According to r²SCAN+rVV10, BiSO$_3$F (space group P2$_1$/m, No. 11) has a unit cell volume of 196.2 Å³ and a number of atoms in the cell of 12.

At the r2SCAN meta-GGA level, SrAuAl2Ge (space group I4mm) shows a unit cell volume of 208.7 Å³ and a number of atoms in the cell of 10.

According to PET-MAD-S 1.6+D3(BJ) (machine-learned potential), ScAlN2 (space group P-4m2) has a unit cell volume of 48.95 Å³ and a number of formula units Z of 1.

At the EAM (force field) level, Al$_5$Ni$_2$ (space group C2/m, No. 12) (remark: doubtful: it relaxed to a cell whose proportions differ from the given one's by over 8%) shows a cell volume (Z = 2) of 190.8 Å³.

At the DFT (PBE) level, InAlO3 (space group P63/mmc) shows a unit cell volume of 114.1 Å³ and a number of atoms in the cell of 10.

At the r²SCAN+rVV10 level, RbSr6N12 (space group I4/mmm) shows a unit cell volume of 652.5 Å³ and a number of atoms in the cell of 38.

At the r2SCAN meta-GGA level, ScLi$_2$RbSb$_2$ (space group P-3m1, No. 164) shows a unit cell volume (Z = 1) of 162.9 Å³.

At the EAM (force field) level, AlCuAgPt (space group F-43m, No. 216) shows a cell volume V of 236.2 Å³, a number of formula units Z of 4 and a volume per atom of 14.76 Å³.

At the r2SCAN meta-GGA level, Sn$_2$Cs$_3$Br$_9$ (space group P3m1, No. 156) shows a cell volume V of 531.2 Å³ and a number of atoms in the cell of 14.

At the r2SCAN meta-GGA level, CrRbI$_3$ (space group Pnma, No. 62) shows a volume of the unit cell (20 atoms) of 739.6 Å³.

According to PET-OMAD-S (machine-learned potential), Pd$_5$Ta (space group C2/m, No. 12) has a unit cell volume of 177.6 Å³ and a number of atoms in the cell of 12.

According to DFT (PBEsol), CaCP$_2$ (space group R-3m, No. 166) has a unit cell volume (hexagonal axes) of 315.3 Å³ and a number of formula units Z of 3.